Crystal & Symmetry & Case & Functional & Remark & Result \\
\hline
TiVMn2 & P4/mmm & dilute Si solute & r²SCAN & it replaces V & E$_{sol}$ at the solubility limit 0.67 eV; volume difference relative to the pure host -3.3 Å³ per solute atom; μ$_{solute}$ -0.1 Bohr magnetons \\
SrSn2GeBr8 & P2/m & - & HSE06 & - & theoretical E$_{g}$^dir 2.95 eV; theoretical E$_{g}$ (with SOC) 2.38 eV; theoretical spin-orbit-corrected direct band-gap energy 2.89 eV \\
Bi$_{2}$Rb$_{3}$SbTe$_{6}$ & #12 & - & r2SCAN+rVV10 & - & energy separation between the two highest valence bands 0.19 eV \\
Ag$_{2}$Au$_{9}$Ca & #166 & - & r²SCAN & - & DOS(E$_{F}$) 0.28 per eV per atom \\
Br$_{6}$Cs$_{2}$GdK & #225 & - & r2SCAN+rVV10 & - & principal EFG component V$_{zz}$ at the Cs site 0.00 ×10²¹ V/m²; principal EFG component V$_{zz}$ at the K site 0.00 ×10²¹ V/m²; principal EFG component V$_{zz}$ at the Gd site 0.00 ×10²¹ V/m²; principal EFG component V$_{zz}$ at the Br site 4.66 ×10²¹ V/m²; EFG asymmetry (Br) 0.00; magnitude of the Br quadrupole coupling constant 34.8 MHz \\
Mn$_{3}$Pd$_{12}$Sn & #123 & - & r²SCAN & - & DOS(E$_{F}$) 0.76 per eV per atom \\
Ag$_{2}$O$_{5}$Se$_{2}$Sr$_{3}$Y$_{2}$ & #139 & - & SevenNet-l3i5 (machine-learned potential) & - & lowest optical-branch frequency at the BZ center (negative for an imaginary mode) -118.5 cm⁻¹ \\
tetragonal AgAlSe$_{2}$(110)/tetragonal CdGeAs$_{2}$(110) heterostructure & - & - & r2SCAN+rVV10 & not checked against measurements & valence band lineup (AgAlSe$_{2}$ measured from CdGeAs$_{2}$) -0.85 eV; conduction band lineup (AgAlSe$_{2}$ measured from CdGeAs$_{2}$) 0.80 eV \\
orthorhombic BiO$_{4}$V & - & O self-interstitial, in the growth limit that most favours this defect & r2SCAN with HSE06 band edges & - & defect formation energy of the +2 charge state for E$_{F}$ at the valence band edge 0.08 eV; defect formation energy of the +1 charge state for E$_{F}$ at the valence band edge 1.20 eV; defect formation energy of the 0 charge state for E$_{F}$ at the valence band edge 2.49 eV; defect formation energy of the -2 charge state for E$_{F}$ at the valence band edge 6.09 eV \\
Cd$_{2}$MgS$_{3}$ & #36 & - & HSE06 & - & theoretical direct band gap 2.927 eV \\
CGe$_{3}$ & #44 & - & GFN1-xTB (tight binding) & - & bulk modulus 98 GPa \\
IrNb$_{2}$Rh & #123 & - & r²SCAN & - & principal EFG component V$_{zz}$ at the Nb site 1.99 ×10²¹ V/m²; magnitude of the Nb quadrupole coupling constant 15.4 MHz; highest nuclear quadrupole resonance frequency of niobium 2.56 MHz; principal EFG component V$_{zz}$ at the Rh site 4.14 ×10²¹ V/m²; EFG asymmetry (Rh) 0.00 \\
LaSrZn$_{10}$ & #47 & (010) surface plane, top layer half a layer of Zn, then LaZn$_{3}$ & r²SCAN & - & vacuum work function 3.9 eV \\
BiGaO3 & Cm & - & r²SCAN & - & maximum polar-mode LO frequency ω$_{LO}$ 698 cm⁻¹ \\
Al$_{7}$N$_{8}$Y & #8 & CB electrons & HSE06+SOC & - & thermopower at 600 K for a doping level of 1e+18 cm⁻³ -427 uV/K; thermopower at 600 K for a doping level of 1e+19 cm⁻³ -235 uV/K; thermopower at 600 K for a doping level of 1e+20 cm⁻³ -82 uV/K \\
Mn$_{3}$O$_{10}$Sr$_{4}$ & #64 & - & r2SCAN+U & - & effective mass of electrons 13.00 m₀ \\
RbAgYF5 & C2/c & - & r²SCAN & - & principal EFG component V$_{zz}$ at the Rb site -4.50 ×10²¹ V/m²; EFG asymmetry (Rb) 0.17; magnitude of the Rb quadrupole coupling constant 14.5 MHz; highest nuclear quadrupole resonance frequency of rubidium 7.30 MHz; principal EFG component V$_{zz}$ at the Ag site 7.97 ×10²¹ V/m²; EFG asymmetry (Ag) 0.24 \\
Ba$_{2}$O$_{4}$Ti & #139 & - & r²SCAN & - & band gap pressure coefficient 3.8 meV/GPa; theoretical hydrostatic deformation potential of the gap (dE_g/dlnV) -0.44 eV; theoretical a$_{V}$ (lowest direct gap) -0.84 eV; bulk modulus of elasticity 113 GPa \\
SrCa2Ir & Cmcm & (001) surface, 13.8 Å film & PBEsol & - & density of electronic states g(E) within roughly 0.2 eV on either side of the Fermi level 0.472 states/eV per atom \\
IrPtZn$_{2}$ & #123 & - & r²SCAN & - & mean Bader atomic volume of iridium 17.7 Å^3; mean Bader atomic volume of platinum 18.1 Å^3; mean Bader atomic volume of zinc 9.7 Å^3 \\
OS$_{4}$Sr$_{5}$ & #79 & - & r2SCAN+rVV10 & - & O 2p electron count per atom (filled states) 5.4; O 2p-band center vs. VBM (occupied states) -0.96 eV; S 3p electron count per atom (filled states) 5.4; S 3p-band center vs. VBM (occupied states) -1.09 eV \\
K$_{3}$NaTe$_{2}$ & #72 & - & r2SCAN+rVV10 & - & enthalpy of formation -1.2 eV atom⁻¹ \\
F$_{8}$Ga$_{2}$Hf & #12 & - & HSE06 & - & effective mass of electrons 0.98 m₀ \\
Ba$_{6}$MgS$_{8}$Zn & #155 & - & HSE06 & - & density 4.112 g/cm³; average nearest-neighbour interatomic distance 2.751 Å; a 9.291 Å; lattice parameter c 18.96 Å; average first-shell bond length around the S site 2.922 Å \\
beta-AlF$_{6}$Li$_{3}$ & - & - & r²SCAN & - & energy separation between the two highest valence bands 0.00 eV \\
MoVW$_{4}$ & #12 & - & r²SCAN & metallic, and in good metals electrons carry most of the heat & ratio of bulk to shear moduli (K/G) 2.14; longitudinal elastic wave velocity (v$_{l}$) 5.47 km s⁻¹; shear wave velocity 2.94 km s⁻¹; average sound speed v$_{avg}$ 3.28 km s⁻¹; θ$_{Debye}$ 392 K; minimum phonon thermal conductivity 1.0 W m⁻¹ K⁻¹ \\
Al$_{2}$S$_{4}$V & #164 & - & r2SCAN+rVV10 & - & theoretical energy gap 1.0 eV \\
C11H14N2O4 & P21 & - & r2SCAN+rVV10 & - & enthalpy of formation -0.3 eV atom⁻¹ \\
Rb2NaP & P63/mmc & -0.75% biaxial strain in the (0001) plane & PBEsol & - & lowest optical-branch frequency at the BZ center (negative for an imaginary mode) 53.31 cm⁻¹ \\
RuAl(110)/Sr-terminated SrHfO$_{3}$(101) (orthorhombic perovskite structure) interface & - & - & r2SCAN+rVV10 & this method failed a lab check: a work of adhesion's change between two substrates & W$_{sep}$ 1.11 J/m2; work of adhesion (capped at twice the metal surface energy) 1.11 J/m2; Young's contact angle 126 deg \\
cubic CdTe(110)/tetragonal InGaSb$_{2}$(112) [zincblende (110)] heterostructure, fit 2 & - & - & r2SCAN+rVV10 with HSE06 band edges & not checked against measurements & valence band lineup (CdTe measured from InGaSb$_{2}$) -0.82 eV; conduction band lineup (CdTe measured from InGaSb$_{2}$) 0.36 eV \\
Sr2CaTi3O9 & P4/mmm & - & r²SCAN & - & net magnetization 0.0 μ_B/atom \\